Computed values

Crystal	Symmetry	Case	Theory	Calculated VBM–CBM gap [eV]
Sr₂LaZn₂	No. 127	-	r2SCAN	0.00
NaCdF₃	No. 161	ε_[11-20] = -1%, uniaxial	DD-PBE0	8.33